{"compound": "Ni₃PtAl₄", "space_group": "No. 47", "method": "HSE12s", "unit cell volume [Å³]": 99.21, "number of formula units Z": 1}
{"compound": "InSb-I", "method": "WC", "volume of the conventional unit cell [Å³]": 281.8, "number of atoms in the cell": 8}
{"compound": "HfZrS₃Se", "space_group": "No. 8", "method": "optPBE-vdW", "conventional cell volume [Å³]": 290.5, "number of formula units Z": 2}
{"compound": "ScHfCuZn", "space_group": "No. 216", "method": "r2SCAN meta-GGA", "unit cell volume (16 atoms) [Å³]": 279.0}
{"compound": "HfTiGe2", "space_group": "R-3m", "method": "PET-MAD-S 1.6 (machine-learned potential)", "unit-cell volume (hexagonal axes, 12 atoms) [Å³]": 219.0}
{"compound": "CdInGaSiAs₄", "space_group": "No. 82", "method": "r2SCAN meta-GGA", "cell volume (Z = 2) [Å³]": 395.4}
{"compound": "CaPd₆Sb", "space_group": "No. 225", "method": "r2SCAN meta-GGA", "unit cell volume [Å³]": 526.4, "number of atoms in the cell": 32, "volume per atom [Å³]": 16.45}
{"compound": "Na₂MgZnB₂N₄", "space_group": "No. 21", "method": "r2SCAN meta-GGA", "unit cell volume [Å³]": 288.7, "number of atoms in the cell": 20}
{"compound": "NbWS₂Se₂", "space_group": "No. 187", "method": "rev-vdW-DF2", "unit-cell volume [Å³]": 120.2, "number of formula units Z": 1}
{"compound": "Tl₂PtBr₅Cl", "space_group": "No. 107", "method": "PET-OMAD-S (machine-learned potential)", "volume of the conventional unit cell [Å³]": 510.1, "number of atoms in the cell": 18}
{"compound": "Ni₃(BO₃)₂", "space_group": "No. 58", "method": "B3LYP", "conventional cell volume [Å³]": 206.1, "number of atoms in the cell": 22}
{"compound": "KAl(SO₄)₂", "space_group": "No. 164", "method": "r2SCAN meta-GGA", "volume of the conventional unit cell [Å³]": 162.2, "number of formula units Z": 1}
{"compound": "B2TeF6", "space_group": "C2", "method": "r²SCAN+rVV10", "cell volume [Å³]": 833.2, "number of atoms in the cell": 54, "volume per atom [Å³]": 15.43}
{"compound": "ReCrO₄", "space_group": "No. 12", "method": "PBE+U", "unit-cell volume [Å³]": 258.0, "number of formula units Z": 4}
{"compound": "BiSBr", "space_group": "C2/m", "method": "r²SCAN+rVV10", "conventional cell volume [Å³]": 336.2, "number of atoms in the cell": 12}
{"compound": "BiSb₇Te₁₂", "space_group": "No. 12", "method": "r²SCAN+rVV10", "cell volume V [Å³]": 2650, "number of atoms in the cell": 80}
{"compound": "Dy4MgS7", "space_group": "Cm", "method": "r2SCAN meta-GGA", "volume of the unit cell [Å³]": 527.5, "number of formula units Z": 2}
{"compound": "Na2LiSbTe3", "space_group": "P213", "method": "r²SCAN+rVV10", "unit-cell volume [Å³]": 833.3, "number of atoms in the cell": 28}
{"compound": "CsBrI₆", "space_group": "No. 166", "method": "GGA-PBEsol", "cell volume V (hexagonal axes, 24 atoms) [Å³]": 1105}
{"compound": "C7H5NO5", "space_group": "P-1", "method": "rVV10", "unit cell volume (36 atoms) [Å³]": 347.1}
{"compound": "Ta₂MoO₈", "space_group": "No. 35", "method": "r2SCAN meta-GGA", "unit cell volume [Å³]": 305.0, "number of atoms in the cell": 22, "volume per atom [Å³]": 13.86}
{"compound": "Ca₆Fe₂O", "space_group": "No. 225", "method": "r2SCAN meta-GGA", "remark": "doubtful: the run may have ended in a false, metastable or unconverged electronic or spin state", "unit cell volume [Å³]": 966.3, "number of formula units Z": 4}
{"compound": "ZrVW", "space_group": "No. 129", "method": "vdW-DF2", "volume of the conventional unit cell (6 atoms) [Å³]": 110.2}
{"compound": "SnIr₂O₇", "space_group": "No. 14", "method": "r²SCAN+rVV10", "volume of the unit cell [Å³]": 438.4, "number of atoms in the cell": 40}
{"compound": "Bi3Te2Se2", "space_group": "C2/m", "method": "GGA-PBEsol", "volume of the unit cell [Å³]": 451.9, "number of atoms in the cell": 14}
{"compound": "K8NaLi3As4", "space_group": "Imm2", "method": "r2SCAN meta-GGA", "unit cell volume (32 atoms) [Å³]": 959.9}
{"compound": "half-Heusler ScNiSb", "method": "r2SCAN meta-GGA", "cell volume (12 atoms) [Å³]": 224.5, "volume per atom [Å³]": 18.71}
{"compound": "Hf₃N₂S", "space_group": "No. 194", "method": "r²SCAN+rVV10", "conventional cell volume (12 atoms) [Å³]": 158.8, "volume per atom [Å³]": 13.23}
{"compound": "Ag2GeS2Te", "space_group": "Imm2", "method": "r2SCAN meta-GGA", "unit-cell volume (12 atoms) [Å³]": 302.7}
{"compound": "MoSSe", "space_group": "P-6m2", "method": "PBE+D3(BJ)", "unit cell volume (6 atoms) [Å³]": 110.7, "volume per atom [Å³]": 18.45}
{"compound": "Ca₃GeN", "space_group": "No. 221", "method": "r2SCAN meta-GGA", "conventional cell volume (Z = 1) [Å³]": 110.1}
{"compound": "NiSn", "space_group": "P63/mmc", "method": "MACE-MPA-0 (machine-learned potential)", "volume of the conventional unit cell (4 atoms) [Å³]": 70.65, "volume per atom [Å³]": 17.66}